{"compound": "BaNiGe3", "space_group": "I4mm", "system": "temperature: 1600, phases: melt", "method": "r²SCAN", "AIMD melt density at 1600 K [g/cc]": 5.10, "average diffusion constant of atoms in the liquid at T = 1600 K by ab initio MD [10⁻⁵ cm²/s]": 4.1, "N(EF) (liquid, 1600 K, AIMD) [per eV and atom]": 0.53}